MoAl3 [C2/m] by r2SCAN -> density of states at the Fermi energy 0.025 per eV per atom